DFT results

PET-OMat-S (machine-learned potential) run on CrFeBAs (Pmn2₁) finished: volume of the unit cell = 90.27 Å³, number of formula units Z = 2